Calculated properties

spinel Cr2HgS4 was studied in PBE0, where its net magnetic moment equals 6.00 μB/formula unit. Within DFT (r2SCAN), Mo3Y2O12 (R-3c) is found to have a total magnetic moment of 0.00 μB/formula unit. monoclinic SnK2Br6 was studied in DFT (PBE), where its net moment m per formula unit equals 0.00 μB. TaNb6W3 (P21/m) was studied in DFT (r2SCAN), where its total spin moment equals 0.00 μB/formula unit. Within r2SCAN+rVV10, BePt2I (P4/nmm) is found to have a net moment per formula unit of 0.00 μB. Within DFT (r2SCAN), InNi2Tb (Fm-3m) (remark: 4f moments left out) is found to have a net magnetic moment of 0.00 μB per formula unit. GaCoRhFe (F-43m) was studied in DFT (PBEsol), where its net magnetisation equals 4.82 μB per formula unit. CdAlZn4Ti6 (C2/m) was studied in WC (remark: doubtful; another spin order may be lower), where its net magnetic moment equals 1.43 μB per formula unit. Within AM05, CuCo3W2 (R-3m) (remark: another spin order may be lower) is found to have a net moment per formula unit of 1.25 μB. Within r2SCAN+rVV10, C8H18MnN16O6 (P-1) is found to have a magnetic moment of 5.00 μB/formula unit. Sr2AgScO4 (P4/mmm) was studied in DFT (r2SCAN), where its total magnetic moment per formula unit equals 0.00 μB. Mo3Ba2O10 (C2/m) was studied in r2SCAN+U, where its total spin moment per formula unit equals 0.00 μB. TiTaTc (I4mm) was studied in DFT (r2SCAN), where its magnetic moment equals 0.00 μB/formula unit. BiLuO2Se (Cmcm) was studied in r2SCAN+rVV10, where its total spin moment per formula unit equals 0.00 μB. Within r2SCAN+rVV10, HgTl2GeSe4 (I-42m) is found to have a total magnetic moment per formula unit of 0.00 μB. CuSr2Si2O7 (P-42_1m) was studied in DFT (r2SCAN), where its magnetic moment per formula unit equals 0.00 μB.